Simulation summary

Formula, Symmetry, System, Functional, Remark, Result
ordered Mg0.25Zn0.75S, P-43m, -, r²SCAN, -, bulk modulus 73 GPa
As3 In5 S3, Pmm2, -, HSE06 + SOC, -, "undoped Seebeck coefficient (a, 600 K) 48 μV/K; undoped Seebeck coefficient (a, 900 K) 50 μV/K; undoped Seebeck coefficient (b, 600 K) -915 μV/K; undoped Seebeck coefficient (b, 900 K) -646 μV/K; undoped Seebeck coefficient (c, 600 K) -556 μV/K; undoped Seebeck coefficient (c, 900 K) -388 μV/K"
Al2 N1 O1 Sc6, Fm-3m, -, r²SCAN, -, permittivity at 633 nm (ε1) 6.0; permittivity at 633 nm (ε2) 28
ordered Ba0.5Ca0.5AgSb, P-3m1, -, r2SCAN+rVV10, -, field gradient Vzz (Ba) -0.33 ×10²¹ V/m²; field gradient's asymmetry (Ba) 0.00; quadrupole coupling size (Ba) 1.90 MHz; highest NQR line (Ba) 0.950 MHz; field gradient Vzz (Ca) 0.32 ×10²¹ V/m²; field gradient's asymmetry (Ca) 0.00
Br1 Cl5 Li6, C2/m, -, r2SCAN shifted to the HSE06 gap, -, onset of direct absorption at 1 per μm 7.32 eV; calculated onset above band gap 0.13 eV; onset of direct absorption at 10 per μm 7.82 eV; direct absorption at 589 nm 0.00 per μm; efficiency of an ideal solar cell 0.5 μm thick by direct absorption 0.0 %
PbBi7O8Cl8, Pmm2, -, HSE06+D3, -, calculated band gap with spin-orbit coupling 1.49 eV; density 7.94 g/cm³; energy above competing phases 31 meV/atom
Ca2 I1 Ni1 O6, P21/c, -, r2SCAN+U, -, "sizes of spin moments (with spin-orbit coupling, Ni) 1.60 μB; net spin moment (with spin-orbit coupling) 1.11 μB per formula unit"
indium aluminum arsenide (InAl2As3), P-4m2, -, r2SCANh, -, calculated least direct gap 1.89 eV; density 4.45 g/cm³
magnesium palladium silicide (Mg6Pd16Si7), Fm-3m, -, r²SCAN, -, "electrons per atom (filled shells, Pd 4d) 9.4; band centre from the Fermi level (filled shells, Pd 4d) -3.63 eV; electrons per atom (filled shells, Si 3p) 3.1; band centre from the Fermi level (filled shells, Si 3p) -4.16 eV"
radium indium oxide (Ra3In4O9), R-3m, -, r2SCAN + SOC, -, valence spin splitting 0.00 meV; valence spin splitting coefficient α 0.00 eV Å; conduction spin splitting 0.00 meV; conduction spin splitting coefficient α 0.00 eV Å
Ag2 Hg1 S2 Sn1 Te2, Fmm2, valence-band holes, r2SCAN + SOC, "The undoped crystal's own electrons and holes change the coefficient by 10 μV/K or more up to 10¹⁹ per cm³ at 300 K, up to 10²⁰ at 600 K and up to 10²⁰ at 900 K, and the second set's often at heavier doping and lower temperature too. Those values, of which some even have their sign reversed, hang on the overlap, and on giving electrons and holes the same relaxation time. r2SCAN can close a real gap. HSE06 gives these bands a gap of 0.29 eV", highest power factor over relaxation time (300 K) 22 ×10¹⁰ W/(m K² s); highest power factor over relaxation time (600 K) 42 ×10¹⁰ W/(m K² s); highest power factor over relaxation time (900 K) 52 ×10¹⁰ W/(m K² s)
ZrTi2Co intermetallic, Pnma, -, r²SCAN, -, bulk modulus 116 GPa
lithium ruthenium technetium oxide (Li4RuTcO6), C2, -, r²SCAN, without LO-TO splitting, highest zone-center phonon frequency 687 cm⁻¹
cesium dysprosium magnesium selenide (CsDyMgSe3), Cmcm, (010)-oriented surface, r2SCAN+rVV10, 4f levels left out, surface ionization energy 3.58 eV
BaLaIr intermetallic, P-3m1, -, r2SCAN+rVV10, -, field gradient Vzz (Ba) 2.79 ×10²¹ V/m²; field gradient's asymmetry (Ba) 0.00; quadrupole coupling size (Ba) 15.9 MHz; highest NQR line (Ba) 7.95 MHz; field gradient's asymmetry (La) 0.00
Hg0.125Mg0.875Se/Hg0.5625Cd0.4375S0.875Te0.125 on InP(001), -, -, HSE06 + SOC, -, electron barrier from the first layer into the second -1.257 eV; hole barrier from the first layer into the second -0.638 eV; calculated first layer's gap 2.630 eV; calculated second layer's gap 0.736 eV
gallium mononitride (GaN), -, complex formed by a C-on-Ga substitution and a Si-on-Ga substitution (CGa–SiGa), r²SCAN, -, transition level above valence band (+2/+1) 1.93 eV
Ag1 Cu2 P1 S4, Pmn21, vanadium-on-Cu substitution, r2SCAN with HSE06 band edges, -, emission width at 300 K (hole capture at charge 0) 0.47 eV
LaNi3Cu2, P6/mmm, -2.4% biaxial strain in the (0001) plane, PBEsol, -, lowest optical phonon at the zone centre (negative if imaginary) 49.57 cm⁻¹
Cd3 Ge2 K2 S8, C2, -, HSE06, -, calculated least direct gap 3.10 eV; calculated band gap with spin-orbit coupling 2.83 eV
SrV2O(PO4)2, Pnma, -, r2SCAN+U, -, mean Bader charge (Sr) 1.70 e; mean Bader charge (V) 2.01 e; mean Bader charge (P) 3.89 e; mean Bader charge (O) -1.50 e
Br9 Ge2 K3 Sn1, P-3m1, -, r2SCAN+rVV10, -, field gradient Vzz (Sn) -1.30 ×10²¹ V/m²; field gradient's asymmetry (Sn) 0.00; field gradient Vzz (Ge) -0.044 ×10²¹ V/m²; field gradient's asymmetry (Ge) 0.00; quadrupole coupling size (Ge) 0.207 MHz; highest NQR line (Ge) 0.035 MHz
Au4In3Ga4, Immm, -, r²SCAN, -, mean Bader basin volume (Au) 24.5 Å³; mean Bader basin volume (In) 20.1 Å³; mean Bader basin volume (Ga) 15.7 Å³
C18H6F6N2O4, P21/c, N vacancy, r2SCAN+rVV10 with HSE06 band edges, -, unpaired electrons (charge +1) 0.00; unpaired electrons (charge 0) 1; unpaired electrons (charge -1) 0.00